DFT results

* ScRh5 [Cmmm, #65]: r²SCAN DOS within ~0.4 eV of EF 1.107 states/eV per atom, frequency of the highest optical mode at Γ in the computed cell 252.9 cm⁻¹
* TaMoRh3Co3 [P-6m2], neutral Mo-on-Co antisite, 24-atom cell: r²SCAN+rVV10 DOS within ~0.4 eV of EF 0.716 states/eV per atom, spin polarisation near the Fermi level -22.76 %, total spin moment per cell 9.477 μB, maximum local spin moment 1.424 μB